First-principles data

With r2SCAN meta-GGA, we obtain for cubic AlFeNiTi (F-43m) ((001) in-plane biaxial strain of +3%) a lowest zone-center optical phonon frequency (negative if imaginary) of 197.2 cm-1.
Calculations on orthorhombic MoPtRhW (Pmmm) with DFT-LDA yield a lowest zone-center optical phonon frequency (negative if imaginary) of 112.0 cm-1.
Calculations on alpha-BeO (+5.4% shear deformation between [0001] and [1-100]) with GGA-PBEsol yield a lowest zone-center optical phonon frequency (negative if imaginary) of 321.4 cm-1, an average lattice thermal conductivity at 300 K of 339.1 W m⁻¹ K⁻¹, a phonon thermal conductivity perpendicular to the c-axis at 300 K of 344.3 W m⁻¹ K⁻¹, a c-axis lattice thermal conductivity at 300 K of 328.9 W m⁻¹ K⁻¹ and an average lattice thermal conductivity of the isotopically pure crystal at 300 K of 346.0 W m⁻¹ K⁻¹. Measurements on unstrained BeO (P63mc) find a thermal conductivity of 250 W/(m K) (substrate). Measurements on unstrained BeO (bromellite, P63mc) find a thermal conductivity of 370 W/(m K) (in the basal plane). Measurements on unstrained BeO (wurtzite, P63mc) find a thermal conductivity of 250 W/(m K) (ceramic).
With GGA-PBEsol, we obtain for trigonal AgCl6Cu (P312) a lowest zone-center optical phonon frequency (negative if imaginary) of 72.35 cm-1.